Formula; Space group; Case; Method; Remark; Result
TbCu2Ge2; I4/mmm; -; r²SCAN; -; "Im ε_inter at ħω = 0.5 eV 22; Im ε_inter at ħω = 0.75 eV 20; Im ε_inter at ħω = 1 eV 26; Im ε_inter at ħω = 1.25 eV 27; Im ε_inter at ħω = 1.5 eV 26; Im ε_inter at ħω = 2 eV 15"
Cu₃Zn₄; P6₃/m, #176; -; r²SCAN; -; "bandwidth of hyperbolic dispersion 0.00 eV; absorptive part ε_2 of the interband dielectric function averaged from 800 to 2500 nm 23"
ScRu₂Si; Fm3̄m, #225; -; r²SCAN; -; "reflectance at a wavelength of 450 nm 43 %; reflectance at a wavelength of 550 nm 48 %; reflectance at a wavelength of 633 nm 41 %; reflectance at a wavelength of 650 nm 39 %"
CaLaAlO4; I4mm; -; the study of doping limits (r2SCAN, against HSE06's band edges); -; "E_pin(p-type) − E_VBM 1.25 eV; n-type doping limit below the conduction band minimum 0.05 eV"
GaAsHBr; P3m1, #156; -; r2SCAN+rVV10; -; "D_calc 4.16 g/cm3; decomposition energy ΔE_d (compound minus competing phases) 25 meV atom⁻¹; atomisation energy per atom 2.90 eV/atom"
Ga3Al4BN8; Cm; neutral Ga-on-Al antisite (site 2 of 3), 32-atom cell; r2SCANh; -; "calculated width of the largest electronic gap close to E_F 4.100 eV; calculated highest occupied to lowest unoccupied eigenvalue gap 4.100 eV"
InTeCl; P2₁/c, #14; -; r2SCAN+rVV10; -; cell volume per atom 30.9 Å³ per atom
Rb₂AsP₂; Fmmm, #69; -; r2SCAN+rVV10; -; "P 3p electron count per atom (filled states) 3.8; occupied P 3p band center relative to the valence band maximum -3.37 eV"
YBiO₄; C2/c, #15; -; r²SCAN; -; "avg. Bader vol. (Y) 12.1 Å3; avg. Bader vol. (Bi) 13.1 Å3; avg. Bader vol. (O) 13.5 Å3"
MnGeCl₄; C2/m, #12; -; r2SCAN+U+rVV10; -; "energy above the hull (EAH) 48 meV atom⁻¹; D_calc 3.09 g/cm3"
IrPt2PdSi4; Pm; +2% biaxial strain in the (010) plane; GGA-PBEsol; -; cell volume per atom 14.8 Å³ per atom
InAs3O9; Cc; -; r²SCAN; -; "K/μ 1.60; longitudinal speed of sound 4.28 km/s; shear-wave speed c_s 2.50 km/s; v_m 2.77 km/s; Debye temperature T_D 337 K; κ_ph,min 0.86 W m-1 K-1"
HoFeO3; Pnma; (001) surface, ending in 2 O over O, from the bulk band edges; r2SCAN+U; 4f levels left out; surface electron affinity χ 3.29 eV
(100)-oriented La₂W₂O₉ surface; P1̄, #2; terminated by O over La, from the bulk band edges; HSE; -; VBM depth below vacuum 7.38 eV
AgCu₂O₂(SO₄)₂; C2/m, #12; -; r²SCAN; -; D_calc 4.29 g/cm3
Y4RhSeS2; P2/m; -; r²SCAN; -; bulk elastic modulus 79 GPa
AgRhS2; R-3m; holes; r2SCAN with spin–orbit coupling; The undoped crystal's own electrons and holes change the coefficient by 10 μV/K or more up to 10¹⁸ per cm³ at 600 K and up to 10¹⁹ at 900 K, and the second set's often at heavier doping and lower temperature too. Those values, of which some even have their sign reversed, hang on the gap, and on giving electrons and holes the same relaxation time. r2SCAN usually makes a gap too narrow. HSE06 gives these bands a gap of 1.64 eV; "absolute Seebeck coefficient S(T = 600 K) at doping level N = 1e+18 cm⁻³ 763 μV K⁻¹; absolute Seebeck coefficient S(T = 600 K) at doping level N = 1e+19 cm⁻³ 583 μV K⁻¹; absolute Seebeck coefficient S(T = 600 K) at doping level N = 1e+20 cm⁻³ 385 μV K⁻¹; absolute Seebeck coefficient S(T = 600 K) at doping level N = 1e+21 cm⁻³ 196 μV K⁻¹"
LiCa₂AgBr₆; R3, #146; +1.5% uniaxial strain along [1-100]; HSE; -; frequency of the lowest Γ-point optical mode (negative values denote imaginary frequencies) 36.52 cm-1
amorphous Si₀.₆Al₀.₄OxNy (N/(N+O) = 0.32); -; -; r2SCAN+rVV10; a learned potential made the glass; "minimum thermal conductivity κ_min at 300 K from the Cahill model 1.4 W m-1 K-1; high-temperature k_min from the Cahill model 1.8 W m-1 K-1; longitudinal acoustic velocity 7.91 km/s; transverse speed of sound 4.45 km/s"
Ba₂Cu₃P₄; Ibam, #72; -; r²SCAN; -; "elastic stiffness constant C11 148 GPa; elastic stiffness constant C12 41.9 GPa; elastic stiffness constant C13 38.6 GPa; elastic stiffness constant C22 135 GPa; elastic stiffness constant C23 49.7 GPa; elastic stiffness constant C33 120 GPa"
Cu2Ge2PBi3; C2; on the lattice of Cu2Sn2PBi3; r²SCAN; -; N(E) within ~0.2 eV of E_F 0.251 states/eV per atom
TlAlF₆; R3̄, #148; -; r2SCAN+rVV10; -; bulk elastic modulus 43 GPa
L12 LaPd3; Pm-3m; -; MS2; -; E_form -0.76 eV/atom
Ni₄CuAl₃; P4/mmm, #123; -; r2SCAN with the coupling to phonons; -; Sommerfeld coefficient γ (r2SCAN, SOC-corrected where applicable) 10.88 mJ/(mol K²)